orthorhombic molybdenum mononitride (MoN) in Pnma, No. 62 was studied in RPA@r²SCAN, where its total energy with respect to the P63/mmc structure equals -22.42 meV atom⁻¹.